DFT results

## Y<sub>3</sub>Pt<sub>4</sub>Zn<sub>2</sub> (C2/m, monoclinic)
r2SCAN results
absorption of a small sphere in water (400 to 700 nm): 17 μm²/μm³
absorption of a small sphere in water (700 to 1350 nm): 5.8 μm²/μm³

## NbNiGe (I4/mmm)
r2SCAN results
absorption of a small sphere in water (400 to 700 nm): 11 μm²/μm³
absorption of a small sphere in water (700 to 1350 nm): 4.2 μm²/μm³

## ZrCuAl (Imma)
r2SCAN results
absorption of a small sphere in water (400 to 700 nm): 19 μm²/μm³
absorption of a small sphere in water (700 to 1350 nm): 4.9 μm²/μm³

## La<sub>2</sub>YRh<sub>4</sub>Sn<sub>3</sub> (P-4m2, tetragonal)
r2SCAN results
absorption of a small sphere in water (400 to 700 nm): 15 μm²/μm³
absorption of a small sphere in water (700 to 1350 nm): 6.6 μm²/μm³

## Y<sub>2</sub>Ir<sub>2</sub>Sn (Immm, orthorhombic)
r2SCAN results
absorption of a small sphere in water (400 to 700 nm): 14 μm²/μm³
absorption of a small sphere in water (700 to 1350 nm): 7.7 μm²/μm³

## Ti<sub>2</sub>Au<sub>8</sub>Zn (C2/m, monoclinic)
r2SCAN results
absorption of a small sphere in water (400 to 700 nm): 12 μm²/μm³
absorption of a small sphere in water (700 to 1350 nm): 5.0 μm²/μm³

## La2AgAu3 (Imm2)
r2SCAN results
absorption of a small sphere in water (400 to 700 nm): 29 μm²/μm³
absorption of a small sphere in water (700 to 1350 nm): 7.0 μm²/μm³

## ruthenium tetraboride (Pmmn, orthorhombic)
r2SCAN results
absorption of a small sphere in water (400 to 700 nm): 7.1 μm²/μm³
absorption of a small sphere in water (700 to 1350 nm): 2.9 μm²/μm³